DFT results

Compound & Space group & Case & Theory & Isotropic Eliashberg T$_c$ (r2SCAN, SOC-corrected where applicable) [K] \\
\hline
orthorhombic C$_2$PV$_4$ & Cmcm, No. 63 & spin-orbit: if heavy & isotropic Eliashberg theory in r2SCAN & 4.4 \\